Calculated properties

Calculations on orthorhombic LaMoAl4 (Pmma) (at the lattice parameters of LaFeAl4) with PBEsol yield a total magnetic moment per atom of 0.1 μB/atom. Calculations on Dy2TeSe2 (Pnma) with r²SCAN+rVV10 (remark: 4f moments left out) yield a total magnetic moment per atom of 0.0 μB/atom.